First-principles data

HSE06 with spin–orbit coupling predicts that mobile electrons in lanthanum orthoantimonate (LaSbO4) in P2_1/c has a S at carrier concentration 1e+18 cm⁻³ and T = 900 K of -551 uV/K, a S at carrier concentration 1e+19 cm⁻³ and T = 900 K of -354 uV/K and a S at carrier concentration 1e+20 cm⁻³ and T = 900 K of -169 uV/K.
HSE06 with spin–orbit coupling predicts that holes in KPb2Br5 in I4/mcm has a S at carrier concentration 1e+18 cm⁻³ and T = 900 K of 788 uV/K, a S at carrier concentration 1e+19 cm⁻³ and T = 900 K of 590 uV/K, a S at carrier concentration 1e+20 cm⁻³ and T = 900 K of 391 uV/K and a S at carrier concentration 1e+21 cm⁻³ and T = 900 K of 189 uV/K.
r2SCAN with spin–orbit coupling gives p-type carriers in Sr3Lu4O9 in R32 (remark: The holes are so heavy that they may hop rather than move in bands, which the calculation assumes) a S at carrier concentration 1e+18 cm⁻³ and T = 900 K of 849 uV/K, a S at carrier concentration 1e+19 cm⁻³ and T = 900 K of 651 uV/K, a S at carrier concentration 1e+20 cm⁻³ and T = 900 K of 453 uV/K and a S at carrier concentration 1e+21 cm⁻³ and T = 900 K of 257 uV/K.
r2SCAN with spin–orbit coupling predicts that p-type carriers in CsLi(NH2)2 in P6_222 (remark: The holes are so heavy that they may hop rather than move in bands, which the calculation assumes) has a S at carrier concentration 1e+18 cm⁻³ and T = 900 K of 811 uV/K, a S at carrier concentration 1e+19 cm⁻³ and T = 900 K of 612 uV/K, a S at carrier concentration 1e+20 cm⁻³ and T = 900 K of 414 uV/K and a S at carrier concentration 1e+21 cm⁻³ and T = 900 K of 211 uV/K.
r2SCAN with spin–orbit coupling predicts that p-type carriers in Y2BeO4 in Pnma has a S at carrier concentration 1e+18 cm⁻³ and T = 900 K of 803 uV/K, a S at carrier concentration 1e+19 cm⁻³ and T = 900 K of 605 uV/K, a S at carrier concentration 1e+20 cm⁻³ and T = 900 K of 407 uV/K and a S at carrier concentration 1e+21 cm⁻³ and T = 900 K of 218 uV/K.
HSE06 with spin–orbit coupling predicts that p-type carriers in defect chalcopyrite zinc thiogallate has a S at carrier concentration 1e+18 cm⁻³ and T = 900 K of 782 uV/K, a S at carrier concentration 1e+19 cm⁻³ and T = 900 K of 584 uV/K, a S at carrier concentration 1e+20 cm⁻³ and T = 900 K of 386 uV/K and a S at carrier concentration 1e+21 cm⁻³ and T = 900 K of 197 uV/K.
HSE06 with spin–orbit coupling gives p-type carriers in Sr2SnSe3 in Immm a S at carrier concentration 1e+18 cm⁻³ and T = 900 K of 702 uV/K, a S at carrier concentration 1e+19 cm⁻³ and T = 900 K of 504 uV/K, a S at carrier concentration 1e+20 cm⁻³ and T = 900 K of 305 uV/K and a S at carrier concentration 1e+21 cm⁻³ and T = 900 K of 97 uV/K.
r2SCAN with spin–orbit coupling gives mobile electrons in Ba2SrSnO in Imma (remark: The undoped crystal's own electrons and holes change the coefficient by 10 μV/K or more up to 10¹⁹ per cm³ at 300 K, up to 10²⁰ at 600 K and up to 10²⁰ at 900 K, and the second set's often at heavier doping and lower temperature too. Those values, of which some even have their sign reversed, hang on the overlap, and on giving electrons and holes the same relaxation time. r2SCAN can close a real gap. HSE06 gives these bands no gap) a S at carrier concentration 1e+18 cm⁻³ and T = 900 K of 9 uV/K, a S at carrier concentration 1e+19 cm⁻³ and T = 900 K of -4 uV/K, a S at carrier concentration 1e+20 cm⁻³ and T = 900 K of -93 uV/K and a S at carrier concentration 1e+21 cm⁻³ and T = 900 K of -99 uV/K.
HSE06 with spin–orbit coupling gives p-type carriers in hexagonal GST in P-3m1 a S at carrier concentration 1e+19 cm⁻³ and T = 900 K of 258 uV/K and a S at carrier concentration 1e+20 cm⁻³ and T = 900 K of 228 uV/K.
r2SCAN with spin–orbit coupling predicts that electrons in Ba3InRhO6 in R-3c has a S at carrier concentration 1e+18 cm⁻³ and T = 900 K of -608 uV/K, a S at carrier concentration 1e+19 cm⁻³ and T = 900 K of -412 uV/K, a S at carrier concentration 1e+20 cm⁻³ and T = 900 K of -230 uV/K and a S at carrier concentration 1e+21 cm⁻³ and T = 900 K of -115 uV/K.
r2SCAN with spin–orbit coupling gives electrons in Ca2Ag3TaO6 in C2/m a S at carrier concentration 1e+18 cm⁻³ and T = 900 K of -593 uV/K, a S at carrier concentration 1e+19 cm⁻³ and T = 900 K of -396 uV/K, a S at carrier concentration 1e+20 cm⁻³ and T = 900 K of -208 uV/K and a S at carrier concentration 1e+21 cm⁻³ and T = 900 K of -84 uV/K.
r2SCAN with spin–orbit coupling predicts that p-type carriers in BaSr4O5 in C2/m has a S at carrier concentration 1e+18 cm⁻³ and T = 900 K of 875 uV/K, a S at carrier concentration 1e+19 cm⁻³ and T = 900 K of 676 uV/K, a S at carrier concentration 1e+20 cm⁻³ and T = 900 K of 478 uV/K and a S at carrier concentration 1e+21 cm⁻³ and T = 900 K of 283 uV/K.